HSE06 hybrid DFT gives T′-neodymium cuprate an electronic part of the relative permittivity (εel) of 4.72, a refractive index n of 2.17, a refractive index anisotropy (Δn) of 0.268, a sub-gap reflectivity R of 0.136 and an electronic dipole polarizability of 12.6 Å³ per formula unit. r2SCAN shifted to the HSE06 gap gives Cu5(SeO3)4Cl2 (space group P21/c) a refractive index along the b axis at 589 nm of 1.95, a principal refractive index at 589 nm (axis inclined 44° to c) of 1.97 and a refractive index n at 45° from [100] (λ = 589 nm) of 2.13. HSE06 hybrid DFT gives alpha-CrPO4-type SrCo2Fe(PO4)3 a calculated energy band gap of 2.66 eV. r2SCAN+rVV10 predicts that a hexagonal Ru(0001)/tetragonal MoSi2(001) junction has an ideal work of separation of 4.84 J m-2, a closest atomic contact across the interface of 2.31 Å and a junction contact potential of 0.582 eV. r2SCAN+rVV10 gives Ba4SbTe2I (space group P2/m) a per-atom electron population of the occupied Te(5s) states of 1.9, an occupied Te 5s band center relative to the valence band maximum of -10.56 eV, a per-atom electron population of the occupied Te(5p) states of 5.4, an occupied Te 5p band center relative to the valence band maximum of -2.28 eV, a per-atom electron population of the occupied I(5p) states of 5.7 and an occupied I 5p band center relative to the valence band maximum of -4.48 eV. HSE06 hybrid DFT gives an aluminum–carbon defect pair (Al_Hf–C_O) in ordered Hf0.5Zr0.5O2 (space group Pc) (ordered alloy structure) a binding energy of the complex (> 0 is attractive) for Al_Hf (q = -1) + C_O (q = +1) → (Al_Hf–C_O) (q = 0) of 1.36 eV and a binding energy of the complex (> 0 is attractive) for Al_Hf (q = -1) + C_O (q = -2) → (Al_Hf–C_O) (q = -3) of -0.27 eV. r2SCAN+rVV10 gives Pm-3m KHgF3(110) on I-42d CuInS2(110) an ideal work of separation of 1.02 J m-2, a closest atomic contact across the interface of 2.06 Å and an interfacial dipole energy of -0.0872 eV. r2SCAN meta-GGA gives La3Ru4Ge4 (space group I-43m) a bulk modulus B of 129 GPa. In the lab, Mg2Si (cubic, Fm-3m) shows a band gap of 0.77 eV. HSE06 hybrid DFT predicts that magnesium silicide (space group Pnma) has a calculated energy band gap of 0.00 eV. MACE-MPA-0 (machine-learned potential) predicts that CaIn2GeO6 (space group R-3) has an E_f of -2.02 eV/atom. r2SCAN meta-GGA predicts that SrAl2Ge2O8 (space group P-3) has an electron effective mass for density of states calculations of 0.45 m_0, a conduction band effective density of states Nc at 300 K of 7.5e+18 per cm³, an energy separation to the next conduction band of 2.08 eV, a hole effective mass of 11 m_0, a hole DOS effective mass of 15 m_0 and an effective density of states in the valence band at 300 K of 1.4e+21 per cm³. r2SCAN+SOC predicts that a neutral rhodium antisite on the magnesium site (next to 8 Mg and 2 Rh) in Mg9LaRh3 (space group P-1) (relative to the pure elements, supercell of 26 atoms) (remark: doubtful: it includes the strain energy of another functional's geometry) has a defect formation energy of -0.75 eV. r2SCAN meta-GGA predicts that HfTi6In (space group Amm2) has an E_hull of 82 meV atom⁻¹, an E_coh of 4.63 eV/atom and a mass density of 6.51 g/cm3. SCAN+rVV10 predicts that pyrite-type SiN2 (biaxial ε∥ = +1.2%, (001) plane) has an average volume per atom of 7.4 Å^3/atom. r2SCAN meta-GGA gives magnesium orthovanadate (space group R-3m) (300 K) a median mean free path of heat carriers of 32 nm, a median group velocity vg of the heat carriers of 4.2 km s⁻¹ and a median relaxation time τ of the heat carriers of 7.6 ps. derived from AMSET without the carriers' screening of phonons (r2SCAN's bands fitted to HSE06's, with spin-orbit coupling), and from the phonons' Boltzmann equation (r2SCAN) gives BeIn2O4 (space group Pnma) a maximum n-type thermoelectric figure of merit at 900 K (κL scaled from 300 K) of 0.050. r2SCAN+rVV10 predicts that a random solid solution of HgMgTe (Hg content 74.3%) (space group F-43m) has an average volume per atom of 34.4 Å^3/atom. r2SCAN + spin-orbit coupling gives holes in Sn(BF4)2 (space group C2/m) a Seebeck coefficient at 600 K and a carrier concentration of 1e+18 cm⁻³ of 756 uV/K, a Seebeck coefficient at 600 K and a carrier concentration of 1e+19 cm⁻³ of 557 uV/K, a Seebeck coefficient at 600 K and a carrier concentration of 1e+20 cm⁻³ of 359 uV/K and a Seebeck coefficient at 600 K and a carrier concentration of 1e+21 cm⁻³ of 164 uV/K. r2SCAN meta-GGA predicts that Ti5Ru6Al (space group Immm) has an unscreened free-electron (Drude) plasma energy of 3.70 eV, a smallest principal Drude plasma energy ħω_p of 3.42 eV, a lowest volume plasmon energy Ep of 11.38 eV, a percentage of solar radiation absorbed by an opaque slab of 44 %, a daylight transmittance of a 10 nm film of 11 % and a hyperbolic bandwidth of 0.00 eV. r2SCAN+rVV10 predicts that GaPaCl5 (space group C2/c) has an E_f of -1.78 eV/atom. r2SCAN meta-GGA predicts that La5IrGe2 (space group Pnma) has a Vzz(Ge) of -3.52 ×10²¹ V/m², a (Vxx − Vyy)/Vzz at the Ge site of 0.90, a magnitude of the Ge quadrupole coupling constant of 16.7 MHz and a maximum germanium nuclear quadrupole resonance (NQR) frequency of 2.59 MHz. Experimentally, BiPtSe (pyrite type) has a band gap of 0 eV (a metal, no gap). HSE06 hybrid DFT gives BiPtSe (space group P213) a calculated SOC-corrected band gap of 0.00 eV. r2SCAN+rVV10 predicts that ZnZrCl6 (space group P-31c) has a calculated energy band gap of 3.67 eV. r2SCAN meta-GGA gives CaRu3O12 (space group R3c) a magnetic polarization J of 0.078 T and a Fermi-level spin polarization of 100 %. r2SCAN meta-GGA gives LaCu3Si2 (space group C2/m) an average Bader volume per La atom of 21.7 Å^3, an average Bader volume per Cu atom of 13.5 Å^3 and an average Bader volume per Si atom of 17.9 Å^3. r2SCAN meta-GGA gives Sc7Fe2Te2 (space group Imm2) a shear modulus of 41.6 GPa, a Young's modulus E of 104 GPa, a Poisson's ratio of 0.25, a mass density of 4.70 g/cm3, an inverse volume compressibility of 69.7 GPa and a universal anisotropic index of 0.15. r2SCAN meta-GGA predicts that Mn4Co11Ge5 (space group R-3m) has an E_f of -0.23 eV/atom. r2SCANh+SOC gives Ruddlesden-Popper barium orthostannate (space group I4/mmm) (uniaxial strain ε = +2% along [110]) a calculated energy band gap of 4.19 eV. r2SCAN meta-GGA gives Fe3Pd4 (space group C2/m) a N(E) within ~0.2 eV of EF of 0.567 states/eV per atom, a spin polarisation of the electronic states near the Fermi level of -57.52 %, a Voigt–Reuss–Hill shear modulus of 51.29 GPa, a Young's modulus (Voigt–Reuss–Hill average) of 140.2 GPa, a maximum spin magnetic moment on a single atom of 3.302 μ_B and a ν (Hill average) of 0.367. G0W0 with spin-orbit coupling predicts that Y4O4TeF2 (space group R-3m) has a calculated energy band gap of 2.14 eV. r2SCAN meta-GGA predicts that NaTlTiF6 (space group P312) has a ΔE(VB1–VB2) of 1.65 eV. HSE06 hybrid DFT predicts that Sc4In2O9 (space group P-3c1) has a calculated energy band gap of 5.43 eV.